Task: estimate the r2SCAN+rVV10 result for HfTl2Br6 (R-3, no. 148).
Answer: net magnetic moment 0.00 μB/formula unit

Q: What does DFT (r2SCAN) give for Be17Ta2 (R-3m, no. 166)?
A: The net magnetic moment is 0.00 μB/formula unit.

Task: estimate the DFT (r2SCAN) result for CsHfF5 (P1).
Answer: net magnetic moment 0.00 μB/formula unit

Task: estimate the DFT-PBE result for Nb4N5 (I4/m, no. 87).
Answer: net magnetic moment 0.00 μB/formula unit

Q: What does HSE03 give for Zn3Mn2Hf (P4/mmm, no. 123)?
A: The net magnetic moment is 0.00 μB/formula unit.

Task: estimate the r2SCAN+rVV10 result for GaZnAsTe (Pmn2_1, no. 31).
Answer: net magnetic moment 0.00 μB/formula unit

Q: What does DFT (r2SCAN) give for NaKO (P4/nmm, no. 129)?
A: The net magnetic moment is 0.00 μB/formula unit.

Task: estimate the rSCAN result for SnMnTl2Te4 (I-42m, no. 121).
Answer: net magnetic moment 0.00 μB/formula unit

Task: estimate the DFT (r2SCAN) result for U4P3Se (Pmmm, no. 47).
Answer: net magnetic moment 0.00 μB/formula unit

Q: What does DFT-PBEsol give for Fe4PdCr (F-43m, no. 216) (remark: doubtful: the cells may be in different spin or electronic states, so their differences needn't come from the stated change)?
A: The net magnetic moment is 5.82 μB/formula unit.

Q: What does DFT-PBEsol give for Sn3IrCe (I4mm, no. 107) (remark: another spin order may be lower)?
A: The net magnetic moment is 0.93 μB/formula unit.

Q: What does DFT (r2SCAN) give for Ga4IrCo3 (I4/mmm, no. 139)?
A: The net magnetic moment is 0.46 μB/formula unit.

Task: estimate the DFT (r2SCAN) result for Ta3PbS6 (P6_3/mcm, no. 193).
Answer: net magnetic moment 0.00 μB/formula unit

Q: What does r2SCAN+U give for CsNiF3 (Pm-3m)?
A: The net magnetic moment is 0.00 μB/formula unit.

Task: estimate the DFT (r2SCAN) result for Al3GaFe4 (P4/mmm, no. 123).
Answer: net magnetic moment 0.00 μB/formula unit

Task: estimate the BEEF-vdW result for CoRu3Pd4Si4 (I-42m) (remark: another spin order may be lower).
Answer: net magnetic moment 1.98 μB/formula unit